Compound	Space group	Case	Functional	Remark	Result
PuCrAcO$_6$	P$\bar{3}$1c	-	DFT (r2SCAN)	-	electron density of states mass 24 m_e; effective density of conduction states at 300 K 2.9e+21 per cm³; distance to the next conduction band of its spin 0.00 eV; distance to the conduction bottom of the other spin 0.85 eV; hole mass 6.7 m_e; hole density of states mass 5.6 m_e
Sb$_2$Se$_3$	Fdd2	p-type carriers	r2SCAN+SOC	The undoped crystal's own electrons and holes change the coefficient by 10 μV/K or more up to 10¹⁸ per cm³ at 300 K, up to 10¹⁹ at 600 K and up to 10²⁰ at 900 K, and the second set's often at heavier doping and lower temperature too. Those values, of which some even have their sign reversed, hang on the gap, and on giving electrons and holes the same relaxation time. r2SCAN usually makes a gap too narrow. HSE06 gives these bands a gap of 0.39 eV	Seebeck coefficient at 300 K (doping 1e+18 per cm³) 352 μV/K; Seebeck coefficient at 300 K (doping 1e+19 per cm³) 189 μV/K; Seebeck coefficient at 300 K (doping 1e+20 per cm³) 97 μV/K; Seebeck coefficient at 300 K (doping 1e+21 per cm³) 50 μV/K
SnTlCl$_3$	P$\bar{1}$	neutral Sn self-interstitial (Sn$_{i}$), 30-atom cell, from the pure elements	rVV10	-	formation energy 1.29 eV
Al$_2$NiTeO$_6$	C2/c	-	hybrid DFT (HSE06)	-	computed least direct gap 3.96 eV; computed band gap with spin-orbit coupling 3.88 eV
AcPdIrO6	P-31c	-	hybrid DFT (HSE06)	-	computed band gap 1.58 eV
V2AlC MAX phase	P63/mmc	(10-11) surface, ending in half a plane of C over Al	DFT (r2SCAN)	-	work function 4.52 eV
AuLi$_{10}$N$_3$	P$\bar{6}$m2	-	DFT (r2SCAN)	-	hole mass (in the ab plane) 1.3 m_e; hole mass (along c) 2.9 m_e
CdCaSbI	R$\bar{3}$m	-	r2SCAN+rVV10	-	mean electron effective mass 0.17 m_e
Cd4Al6O12Te	I-43m	-	DFT (r2SCAN)	-	largest shear thickness coupling k2 1.8 %; largest clamped film e31f 0.25 C/m²; largest harvesting figure 0.98 GPa
Cu$_6$GeWS$_8$	F$\bar{4}$3m	(111)-oriented surface	DFT (r2SCAN)	may be polar	surface energy 0.47 J/m2
rubidium potassium copper fluoride Rb4KCu3F12	I4/mmm	-	DFT (r2SCAN)	-	mean electron effective mass 1.40 m_e
NiCa$_3$Cl$_8$	R$\bar{3}$m	-	r2SCAN+U+rVV10	-	electron mass (in the ab plane) 6.1 m_e; electron mass (along c) 7.0 m_e
RbCaYBr6	P-31c	-	r2SCAN+rVV10	-	mean Bader charge (Rb) 0.87 e; mean Bader charge (Ca) 1.56 e; mean Bader charge (Y) 2.10 e; mean Bader charge (Br) -0.76 e
V$_4$BaO$_9$	P2/c	at 600 K	r2SCAN+U	-	lattice thermal conductivity within one 100 nm grain (a) 1.2 W/(m K); lattice thermal conductivity within one 100 nm grain (b) 2.3 W/(m K); lattice thermal conductivity within one 100 nm grain (c) 2.2 W/(m K)
AlAu$_4$La	Cmmm	-	DFT (r2SCAN)	-	electrons per atom (filled shells, Al 3p) 2.5; band centre from the Fermi level (filled shells, Al 3p) -3.78 eV
HgIn4Sb4S	R3m	-1% uniaxial strain along [1-100]	DFT (PBEsol)	-	lowest optical phonon at the zone centre (negative if imaginary) 16.88 cm⁻¹